With AM05, we obtain for LuScTi2O7 [C2] an energy of mixing from Lu2Ti2O7 and Sc2Ti2O7 in the C2/m structure of 2.501 meV/atom.